Computed values

Crystal	Space group	Theory	Remark	Result
Al4Ba	I4/mmm, tetragonal	SCAN	-	cell volume V 234.1 Å³; number of atoms in the cell 10
RuNi3Ge2Si2	Pm	DFT-PBEsol	-	cell volume V 102.8 Å³; number of formula units Z 1
NaLiBe2Bi2	P-3m1	DFT-PBEsol	-	cell volume V 125.1 Å³; number of atoms in the cell 6
nickel orthovanadate	R-3m, rhombohedral	r2SCAN+rVV10	-	cell volume V (hexagonal axes, Z = 3) 405.6 Å³; volume per atom 10.40 Å³
NbNi14Sn	P4/mmm	DFT (r2SCAN)	-	cell volume V 183.0 Å³; number of atoms in the cell 16; volume per atom 11.44 Å³
GaZrSi	Cmcm, orthorhombic	DFT (r2SCAN)	-	cell volume V (Z = 8) 416.2 Å³; volume per atom 17.34 Å³
VNiNa2F7	Imma, orthorhombic	r2SCAN+U	-	cell volume V 551.3 Å³; number of atoms in the cell 44
GePbC2	P-6m2, hexagonal	DFT (LDA)	-	cell volume V (Z = 1) 67.59 Å³
Zn3Cd3O2Te4	Cm, monoclinic	DFT-PBEsol	-	cell volume V 598.2 Å³; number of formula units Z 2
AgPtBa4	C2/m, monoclinic	DFT-PBEsol	-	cell volume V (12 atoms) 547.3 Å³; volume per atom 45.61 Å³
heazlewoodite (nickel subsulphide)	-	DFT-PBEsol	-	cell volume V (hexagonal axes) 192.7 Å³; number of atoms in the cell 15
GaInN2	R3m, rhombohedral	optB88-vdW	-	cell volume V (hexagonal axes) 169.4 Å³; number of formula units Z 3; volume per atom 14.12 Å³
Cu2InGaSe4	I-4	PET-MAD-S 1.6 (machine-learned potential)	-	cell volume V 400.5 Å³; number of formula units Z 2
VCr15Ca16O48	P-1, triclinic	r2SCAN+U	-	cell volume V (Z = 1) 840.8 Å³
ZrHfSe4	I-4m2, tetragonal	MACE-MPA-0 (machine-learned potential)	-	cell volume V 329.8 Å³; number of formula units Z 2
BiCaI	P4/nmm, tetragonal	r2SCAN+rVV10	-	cell volume V 193.6 Å³; number of formula units Z 2; volume per atom 32.26 Å³
Ti2VFeAs2	Immm	DFT (r2SCAN)	-	cell volume V 175.7 Å³; number of atoms in the cell 12; volume per atom 14.64 Å³
GdAlO3 perovskite	Pnma	BEEF-vdW	-	cell volume V (Z = 4) 214.8 Å³
AuAg2MnS4	I-42m, tetragonal	MACE-MPA-0 (machine-learned potential)	doubtful: it relaxed to a cell whose proportions differ from the given one's by over 8%	cell volume V 355.6 Å³; number of formula units Z 2
NiCr2Ge	P4/mmm, tetragonal	DFT-PBEsol	-	cell volume V (Z = 1) 46.06 Å³; volume per atom 11.51 Å³
Nb16ZrV	C2/m	SevenNet-l3i5 (machine-learned potential)	-	cell volume V 661.6 Å³; number of atoms in the cell 36
Li3GdSb2	P-3m1	DFT (r2SCAN)	-	cell volume V 129.8 Å³; number of formula units Z 1
Al10Rh2Sr	Cmcm, orthorhombic	DFT (r2SCAN)	-	cell volume V 860.1 Å³; number of formula units Z 4
trilithium phosphide	Fm-3m, cubic	DFT (r2SCAN)	-	cell volume V (Z = 4) 208.5 Å³; volume per atom 13.03 Å³
RhAlTi2	P4/mmm, tetragonal	DFT (r2SCAN)	-	cell volume V (4 atoms) 60.39 Å³
Ti4N5	I4/m, tetragonal	DFT (r2SCAN)	-	cell volume V (18 atoms) 183.2 Å³; volume per atom 10.18 Å³
Sn2CuAg5	Pmm2, orthorhombic	PET-MAD-S 1.6 (machine-learned potential)	-	cell volume V (Z = 1) 144.7 Å³
Cd4SSe3	R-3m	hybrid DFT (HSE06)	-	cell volume V (hexagonal axes) 535.0 Å³; number of formula units Z 3
Pa3NaO8	R-3m, rhombohedral	r2SCAN+rVV10	-	cell volume V (hexagonal axes, Z = 6) 969.1 Å³
Cs2Au2ICl5	Pmm2	r2SCAN+rVV10	-	cell volume V 624.4 Å³; number of atoms in the cell 20
ZrPtP2Br2	Pm	rev-vdW-DF2	-	cell volume V (Z = 1) 134.5 Å³
OsNbLiSi	F-43m, cubic	DFT (LDA)	-	cell volume V 216.7 Å³; number of formula units Z 4